BaSrZnWO6 [I-4, tetragonal] by r2SCAN => calculated density 7.28 g/cm3, energy relative to the most stable decomposition products 12 meV per atom, cohesive energy Ec 5.71 eV/atom
Gd2MgZrO6 [R3, rhombohedral] by HSE06, of the electrons alone, at long wavelengths => birefringence δ 0.050, optical index n 1.972
Y6BSe3S2 [C2/m, monoclinic] by r2SCAN => number of electrons in occupied 4d states per Y atom 2.0, number of electrons in occupied 2p states per B atom 2.7, EF-referenced center of mass of the occupied B 2p partial DOS -1.62 eV, number of electrons in occupied 4p states per Se atom 4.7, EF-referenced center of mass of the occupied Se 4p partial DOS -4.67 eV, number of electrons in occupied 3p states per S atom 4.7
IrRh3In4 [Im-3m, cubic] by r²SCAN+SOC => DOS within ~0.4 eV of EF 0.441 states/eV per atom, enthalpy of mixing ΔH_mix from the Pm-3m end members RhIn and IrIn -7.350 meV per atom